Compound & Symmetry & Theory & Result \\
\hline
tetragonal TiCr3Ni12 & P4/mmm & r2SCAN meta-GGA & (ρλ)_max (worst transport axis) 27.6 ×10⁻¹⁶ Ω m²; spin polarization of the current 18 % \\
Hf2ZrTiN & P4/mmm & r2SCAN meta-GGA & (ρλ)_max (worst transport axis) 14.4 ×10⁻¹⁶ Ω m² \\
tetragonal LaRh2As2 & P4/nmm & r2SCAN meta-GGA & (ρλ)_max (worst transport axis) 49.1 ×10⁻¹⁶ Ω m² \\
trigonal PdTeS & P3m1 & r2SCAN+rVV10 & (ρλ)_max (worst transport axis) 18.5 ×10⁻¹⁶ Ω m² \\